formula & space group & system & theory & result \\
\hline
ordered SnS$_{0.6}$Se$_{1.4}$ & Cm, monoclinic & [010], [100] shear strain component = +4.5% & PBE+D3(BJ) & mean distance to the nearest neighbour 2.650 Å; shortest distance from Se to its first shell of neighbours 2.687 Å; longest distance from Se to its first shell of neighbours 2.758 Å \\
InNaSe$_2$ & I-42d, tetragonal & - & r2SCAN+rVV10 & change of the mean refractive index with pressure 38.34 10⁻³ per GPa; largest acousto-optic figure of merit for longitudinal sound 40.12 10⁻¹⁵ s³/kg; largest Brillouin figure n⁷p²/ρv 438.1 10⁻⁹ m² s/kg \\
AgHg$_2$In & P4/mmm, tetragonal & - & r2SCAN & density 11.50 g/cm³; energy above competing phases 81 meV/atom; cohesive energy 1.50 eV/atom; states at Fermi level 0.36 per eV per atom \\
C$_8$FTl & P3, trigonal & NM calculation & r2SCAN+rVV10 & bulk modulus 103 GPa \\
Ti4Nb3Ga & R-3m & - & PBE & shear modulus 35 GPa; Young's modulus 97 GPa \\
MgMnFeF6 & C2/m & element: Mn & r2SCAN+U+V & mean U by linear response in r2SCAN 4.45 eV; mean V to the ligands by linear response in r2SCAN 1.25 eV \\
F$_4$In$_2$OZr & Pnma, orthorhombic & - & r2SCAN+rVV10 & density 4.89 g/cm³; energy above competing phases 109 meV/atom; cohesive energy 5.06 eV/atom \\
Co$_3$MnSnV & C2/m, monoclinic & - & r2SCAN & largest atomic moment 3.50 μB; magnetisation 1.05 T; size of the spin polarisation at Fermi level 100 %; lead of parallel spins over the best other order 66 meV per magnetic atom \\